First-principles data

Crystal	Space group	Theory	Remark	Result
WMnZnO6	P4_2nm	r2SCAN+U	-	average net Bader charge per Zn atom 1.45 e; average net Bader charge per Mn atom 2.07 e; average net Bader charge per W atom 3.22 e; average net Bader charge per O atom -1.12 e
Co0.6P0.2Zr0.15Si0.05 glass	-	r2SCAN	a learned potential made the glass	mass per unit volume 7.51 g/cm3